DFT results

Sr2Ir3PdSb4 [P-4m2] was studied in r2SCAN, where its R at λ = 450 nm equals 37 %, its R at λ = 550 nm equals 41 %, its R at λ = 633 nm equals 51 % and its R at λ = 650 nm equals 55 %.
ScTiAs2 [R-3m] was studied in r2SCAN, where its R at λ = 450 nm equals 43 %, its R at λ = 550 nm equals 41 %, its R at λ = 633 nm equals 42 % and its R at λ = 650 nm equals 42 %.
Within r2SCAN, Nb5W2Mo5 [C2/m] is found to have a R at λ = 450 nm of 61 %, a R at λ = 550 nm of 58 %, a R at λ = 633 nm of 60 % and a R at λ = 650 nm of 61 %.
Within r2SCAN, Sc4Ag3Zn [P4/mmm] is found to have a R at λ = 450 nm of 41 %, a R at λ = 550 nm of 36 %, a R at λ = 633 nm of 46 % and a R at λ = 650 nm of 48 %.
Within r2SCAN, ZrPdAu [I4mm] is found to have a R at λ = 450 nm of 43 %, a R at λ = 550 nm of 48 %, a R at λ = 633 nm of 44 % and a R at λ = 650 nm of 43 %.
Ir4CuAl5 [P4/mmm] was studied in r2SCAN, where its R at λ = 450 nm equals 45 %, its R at λ = 550 nm equals 51 %, its R at λ = 633 nm equals 55 % and its R at λ = 650 nm equals 57 %.
Within r2SCAN, Pt12Cu3Ga [P4/mmm] is found to have a R at λ = 450 nm of 64 %, a R at λ = 550 nm of 69 %, a R at λ = 633 nm of 72 % and a R at λ = 650 nm of 72 %.
Sc6MgBi2 [P-62m] was studied in r2SCAN, where its R at λ = 450 nm equals 43 %, its R at λ = 550 nm equals 38 %, its R at λ = 633 nm equals 44 % and its R at λ = 650 nm equals 46 %.
Sc3AgAu2 [P4/mmm] was studied in r2SCAN, where its R at λ = 450 nm equals 31 %, its R at λ = 550 nm equals 29 %, its R at λ = 633 nm equals 48 % and its R at λ = 650 nm equals 51 %.
SrAu3Ge [P4/nmm] was studied in r2SCAN, where its R at λ = 450 nm equals 53 %, its R at λ = 550 nm equals 60 %, its R at λ = 633 nm equals 61 % and its R at λ = 650 nm equals 61 %.
ScTi2Pt2In3 [Amm2] was studied in r2SCAN, where its R at λ = 450 nm equals 54 %, its R at λ = 550 nm equals 58 %, its R at λ = 633 nm equals 56 % and its R at λ = 650 nm equals 57 %.
Within r2SCAN, Sr2RhCu3Sn4 [P-4m2] is found to have a R at λ = 450 nm of 43 %, a R at λ = 550 nm of 55 %, a R at λ = 633 nm of 65 % and a R at λ = 650 nm of 66 %.
Ta4NiGe [P4/mcc] was studied in r2SCAN, where its R at λ = 450 nm equals 52 %, its R at λ = 550 nm equals 54 %, its R at λ = 633 nm equals 54 % and its R at λ = 650 nm equals 54 %.